BiKMnTe (space group Cmmm, #65) by PBE => density 5.44 g/cc, energy relative to the most stable decomposition products 178 meV atom⁻¹, cohesive energy (E_coh) 2.75 eV per atom, DOS at the Fermi level 0.27 per eV per atom